Computed values

We ran MACE-MPA-0 (machine-learned potential) on Sn2Pb3Se2Te3 (space group R3m, No. 160) and found that its unit cell volume (hexagonal axes) is 969.4 Å³ and its number of formula units Z is 3.
We ran DFT-r2SCAN on Ba3LuSb2O9 (space group I4/mmm, No. 139) and found that its unit cell volume (60 atoms) is 890.4 Å³.
When TiSiO4 (space group P-6m2) is calculated with PET-OMAD-S (machine-learned potential), the unit cell volume is 246.2 Å³ and the number of formula units Z is 2.
When YCuO3 (space group R-3c, No. 167) is calculated with DFT-PBEsol, the unit cell volume (hexagonal axes) is 314.7 Å³, the number of formula units Z is 6 and the volume per atom is 10.49 Å³.
We ran DFT (LDA) on Ca3Sn2PbSe6 (space group C2/m, No. 12) and found that its unit cell volume is 622.6 Å³ and its number of formula units Z is 2.
We ran DFT-PBE on TiIrSi2 (space group Pmc21, No. 26) and found that its unit cell volume (8 atoms) is 115.0 Å³ and its volume per atom is 14.37 Å³.
We ran PET-MAD-S 1.6 (machine-learned potential) on Ag2ZnF4 (space group I4/mmm, No. 139) and found that its unit cell volume is 191.2 Å³ and its number of atoms in the cell is 14.
When RbNaCoBr4 (space group P21/m, No. 11) is calculated with r2SCAN+U+rVV10, the unit cell volume (14 atoms) is 435.3 Å³ and the volume per atom is 31.09 Å³.
We ran HSE06+D3 on Hf3S4Se2 (space group P31m, No. 157) and found that its unit cell volume is 213.6 Å³ and its number of formula units Z is 1.
When Pd2CoSn4 (space group C2/m, No. 12) is calculated with PET-MAD-S 1.6 (machine-learned potential), the unit cell volume (Z = 2) is 278.4 Å³.
We ran HISS on HfRuTiSi2 (space group I-4m2) and found that its unit cell volume is 154.8 Å³, its number of atoms in the cell is 10 and its volume per atom is 15.48 Å³.
We ran r2SCAN+rVV10 on simple cubic antimony and found that its unit cell volume (1 atom) is 29.11 Å³.
When PrCrO4Cl (space group C2/m, No. 12) is calculated with DFT-r2SCAN, the unit cell volume (28 atoms) is 497.0 Å³ and the volume per atom is 17.75 Å³.
We ran DFT-HSE06 on PbThF6 (space group P-6m2, No. 187) and found that its unit cell volume is 115.0 Å³ and its number of formula units Z is 1.
When LaIr3 (space group R-3m, No. 166) is calculated with DFT-PBE, the unit cell volume (hexagonal axes) is 676.4 Å³ and the number of formula units Z is 9.
We ran DFT-PBE on zinc-blende AlAs (space group F-43m) and found that its unit cell volume (8 atoms) is 188.4 Å³ and its volume per atom is 23.54 Å³.
We ran DFT-r2SCAN on alpha-boron oxide (space group P3121, No. 152) and found that its unit cell volume (15 atoms) is 137.4 Å³ and its volume per atom is 9.160 Å³.
We ran PBE+D3 on CsCl-type RuGa and found that its unit cell volume (2 atoms) is 26.94 Å³.
We ran r2SCAN+U on MnBO3 (space group P-1, No. 2) and found that its unit cell volume (Z = 4) is 182.6 Å³.
When Al4SbAs3 (space group P-43m, No. 215) is calculated with DFT-PBEsol, the unit cell volume is 195.4 Å³ and the number of formula units Z is 1.
When platinum diarsenide (space group C2/m, No. 12) is calculated with DFT-PBEsol, the unit cell volume is 217.8 Å³ and the number of formula units Z is 4.
We ran DFT-r2SCAN on Au2AgIn2Sn (space group P-4m2, No. 115) and found that its unit cell volume is 138.8 Å³ and its number of atoms in the cell is 6.
When ZrNiSi2 (space group Pmn21) is calculated with AM05, the unit cell volume (Z = 2) is 111.8 Å³.
When Sr3Zr4Zn10 (space group P-6m2) is calculated with r2SCAN+rVV10, the unit cell volume (Z = 1) is 388.3 Å³ and the volume per atom is 22.84 Å³.
When B2 ruthenium monosilicide is calculated with DFT-r2SCAN, the unit cell volume (2 atoms) is 24.86 Å³ and the volume per atom is 12.43 Å³.
When Cu3AgBr4 (space group Pm-3m, No. 221) is calculated with DFT-PBEsol, the unit cell volume (8 atoms) is 156.9 Å³.
We ran DFT-r2SCAN on CaLa2Ni6 (space group P6/mmm, No. 191) and found that its unit cell volume is 167.8 Å³, its number of formula units Z is 1 and its volume per atom is 18.65 Å³.
When TiMo2NbS8 (space group P3m1, No. 156) is calculated with GFN1-xTB (tight binding), the unit cell volume is 206.0 Å³ and the number of atoms in the cell is 12.
When Nb4MoGe5Sb5 (space group P4/nmm, No. 129) is calculated with DFT-r2SCAN, the unit cell volume is 569.1 Å³, the number of formula units Z is 2 and the volume per atom is 18.97 Å³.
We ran vdW-DF3-opt2 on GaAl2P3 (space group C222) and found that its unit cell volume is 494.1 Å³ and its number of atoms in the cell is 24.
We ran BEEF-vdW on TlGaTe2 (space group I4/mcm) and found that its unit cell volume is 538.6 Å³ and its number of atoms in the cell is 16.
When cubic SbRb3 (space group Fm-3m) is calculated with PBE+D3(BJ), the unit cell volume is 670.2 Å³ and the number of formula units Z is 4.